Computed values

At the r2SCAN level, orthorhombic In8Zn3Ca3 (space group Immm) shows a Ca 3d contribution to N(E_F) in states per eV per Ca atom of 0.30, a Zn 3d contribution to N(E_F) in states per eV per Zn atom of 0.008, an In 5s contribution to N(E_F) in states per eV per In atom of 0.069 and an In 5p contribution to N(E_F) in states per eV per In atom of 0.28.
At the r2SCAN level, monoclinic Au2RhBa6 (space group P21/c) shows a Ba 5d contribution to N(E_F) in states per eV per Ba atom of 0.68, a Rh 4d contribution to N(E_F) in states per eV per Rh atom of 0.12 and an Au 5d contribution to N(E_F) in states per eV per Au atom of 0.021.
At the r2SCAN level, tetragonal InAgMg5 (space group P4/mmm) shows an Ag 4d contribution to N(E_F) in states per eV per Ag atom of 0.019, an In 5s contribution to N(E_F) in states per eV per In atom of 0.062 and an In 5p contribution to N(E_F) in states per eV per In atom of 0.59.
According to r2SCAN, cubic InV4Nb (space group F-43m) has a Nb 4d contribution to N(E_F) in states per eV per Nb atom of 1.33, a V 3d contribution to N(E_F) in states per eV per V atom of 1.20, an In 5s contribution to N(E_F) in states per eV per In atom of 0.011 and an In 5p contribution to N(E_F) in states per eV per In atom of 0.21.
According to r2SCAN, tetragonal RhNiLaGe2 (space group I-4m2) has a La 5d contribution to N(E_F) in states per eV per La atom of 0.66, a La 4f contribution to N(E_F) in states per eV per La atom of 0.075, a Ni 3d contribution to N(E_F) in states per eV per Ni atom of 0.48, a Rh 4d contribution to N(E_F) in states per eV per Rh atom of 0.54, a Ge 4s contribution to N(E_F) in states per eV per Ge atom of 0.037 and a Ge 4p contribution to N(E_F) in states per eV per Ge atom of 0.30.
At the r2SCAN level, tetragonal AlGa3Ni4 (space group P4/mmm) shows a Ni 3d contribution to N(E_F) in states per eV per Ni atom of 0.48, a Ga 4s contribution to N(E_F) in states per eV per Ga atom of 0.047, a Ga 4p contribution to N(E_F) in states per eV per Ga atom of 0.23 and an Al 3p contribution to N(E_F) in states per eV per Al atom of 0.22.
According to r2SCAN, orthorhombic Ga3Co2La (space group Cmcm) has a La 5d contribution to N(E_F) in states per eV per La atom of 0.41, a La 4f contribution to N(E_F) in states per eV per La atom of 0.042, a Co 3d contribution to N(E_F) in states per eV per Co atom of 0.47, a Ga 4s contribution to N(E_F) in states per eV per Ga atom of 0.010 and a Ga 4p contribution to N(E_F) in states per eV per Ga atom of 0.12.
At the r2SCAN level, tetragonal Ag3As (space group I4/mmm) shows an Ag 4d contribution to N(E_F) in states per eV per Ag atom of 0.041, an As 4s contribution to N(E_F) in states per eV per As atom of 0.034 and an As 4p contribution to N(E_F) in states per eV per As atom of 0.45.